When La3RuIn3Ge2 [P-62m] is calculated with r2SCAN, the E_hull is 6 meV per atom, the energy of cohesion is 4.42 eV/atom, the D(E_F) is 0.44 per eV per atom, the bare Sommerfeld coefficient is 9.45 mJ/(mol K²) and the volumetric mass density is 7.53 g/cc.
When Nb5Mo4Au [No. 123] is calculated with r2SCAN, the E_hull is 50 meV per atom, the energy of cohesion is 5.91 eV/atom, the D(E_F) is 0.87 per eV per atom, the bare Sommerfeld coefficient is 20.5 mJ/(mol K²), the volumetric mass density is 10.23 g/cc and the energy of formation including the spin-orbit interaction is -0.105 eV/atom.